optB88-vdW gives the (11-20) surface of TaMo2CN2 in P-6m2 (7.2 Å film) a D(E) averaged from about 0.2 eV below to about 0.2 eV above EF of 0.498 states/eV per atom.
DFT (PBEsol) predicts that the (101) face of Hf3Si2 in P4/mbm, No. 127 (4.8 Å slab) has a D(E) averaged from about 0.2 eV below to about 0.2 eV above EF of 0.968 states/eV per atom.
HSE12 predicts that Ti4CN3 in P2/m has a D(E) averaged from about 0.2 eV below to about 0.2 eV above EF of 0.227 states/eV per atom.
DFT (LDA) gives the (311) face of Pd in Fm-3m, No. 225 (10.5 Å slab) a D(E) averaged from about 0.2 eV below to about 0.2 eV above EF of 2.240 states/eV per atom.
DFT (LDA) predicts that Mo2SiGe in Cmmm has a D(E) averaged from about 0.2 eV below to about 0.2 eV above EF of 0.811 states/eV per atom and an average vF of 5.392 10⁵ m/s.
r2SCAN+rVV10 gives Mn4ZrFe5 in P4/mmm, No. 123 (at 6 GPa) a D(E) averaged from about 0.2 eV below to about 0.2 eV above EF of 0.834 states/eV per atom, a spin polarization around the Fermi energy of 17.32 % and a highest spin moment of any atom of 3.057 μ_B.
BLYP gives BaAuCuGe2 in I-4m2 a D(E) averaged from about 0.2 eV below to about 0.2 eV above EF of 0.381 states/eV per atom.
OFR2 predicts that Ti2VSSe5 in P3m1 (+4.5% shear strain between [11-20] and [1-100]) has a D(E) averaged from about 0.2 eV below to about 0.2 eV above EF of 0.343 states/eV per atom, a spin polarization around the Fermi energy of 36.95 % and a highest spin moment of any atom of 1.246 μ_B.
hybrid DFT (HSE06) gives Pt2Ag in I4/mmm, No. 139 a D(E) averaged from about 0.2 eV below to about 0.2 eV above EF of 0.765 states/eV per atom and an average vF of 4.912 10⁵ m/s.
DFT (PBEsol) gives MoIr in Amm2, No. 38 a D(E) averaged from about 0.2 eV below to about 0.2 eV above EF of 0.745 states/eV per atom.
r2SCAN-L gives 1T-PdSe2 in P-3m1 (at 20 GPa) a D(E) averaged from about 0.2 eV below to about 0.2 eV above EF of 0.412 states/eV per atom and an average vF of 6.248 10⁵ m/s.
DFT (PBEsol) gives La2Ag2Al in Immm, No. 71 a D(E) averaged from about 0.2 eV below to about 0.2 eV above EF of 1.035 states/eV per atom, a GH of 16.08 GPa, an isotropic Young's modulus in the Voigt–Reuss–Hill (VRH) scheme of 44.65 GPa, a Poisson's ratio νH in the Hill approximation of 0.389, a speed of sound (longitudinal, polycrystalline) of 3.539 km/s and a S-wave velocity of the polycrystalline material of 1.511 km/s.
DFT (LDA) gives MgAuGaSe3 in Cm, No. 8 a D(E) averaged from about 0.2 eV below to about 0.2 eV above EF of 0.042 states/eV per atom.
rVV10 gives PtAl6Si2 in P-62m, No. 189 a D(E) averaged from about 0.2 eV below to about 0.2 eV above EF of 0.269 states/eV per atom.
HSEsol gives the (100) face of VNi2Ga in I4/mmm, No. 139 (5.9 Å slab) a D(E) averaged from about 0.2 eV below to about 0.2 eV above EF of 0.537 states/eV per atom.
MS-B86bl predicts that Co4PtNi in P6/mmm, No. 191 (at 9 GPa) has a D(E) averaged from about 0.2 eV below to about 0.2 eV above EF of 0.754 states/eV per atom, a spin polarization around the Fermi energy of -63.81 % and a highest spin moment of any atom of 1.964 μ_B.